Computed values

At the r²SCAN+rVV10 with HSE06 band edges level, the rutile IrO2(100)/TiO2(101) [I4_1/amd] contact (remark: this method failed a lab check: a barrier's change between two metals on one substrate) shows an electron barrier of 0.72 eV and a hole barrier of 2.87 eV.
At the r²SCAN+U level, BaIn2CrF8 (barium indium chromium fluoride) (P-1, triclinic) shows an elastic constant (C45) of -6.9 GPa, an elastic constant (C46) of -6.1 GPa and an elastic constant (C56) of -5.6 GPa.
According to HSE06+BSE, COTe (R3m, rhombohedral) has a binding energy of the lowest direct exciton of 2.633 eV and an energy of the lowest bright exciton of 3.352 eV.
According to r2SCAN meta-GGA, Pt8In2Sb (platinum indium antimonide) (P4/mmm, tetragonal) has a plasma frequency of 3.21 eV, a rms Fermi velocity of 3.70 ×10⁵ m/s, a resistivity times mean free path of 21.6 ×10⁻¹⁶ Ω m², a lowest plasma frequency of 3.03 eV, a highest plasma frequency of 3.30 eV and a resistivity times mean free path along best axis of 20.4 ×10⁻¹⁶ Ω m².